Crystal & Symmetry & Case & Functional & ω$_p$,intra [eV] \\
\hline
CrB-type YGe & - & - & r²SCAN, from the optical spectrum & 3.85 \\
monoclinic Cu$_{21}$OTe$_{16}$ & Pm & wavelength: 633, thickness: 10 & r²SCAN, from the optical spectrum & 2.21 \\
rhombohedral Ca$_3$Ta$_4$N$_8$ & R$\bar{3}$m & - & r²SCAN, from the optical spectrum & 3.74 \\
orthorhombic Sc$_2$SnSb & Cmcm & - & r²SCAN, from the optical spectrum & 2.64 \\